{"formula": "monoclinic Mg2Si2AsP3", "sg": "C2", "xc": "HSE06", "smallest vertical energy difference, up to 5 eV, between the electron band and the next band near the conduction band edge in HSE06 [eV]": 1.12}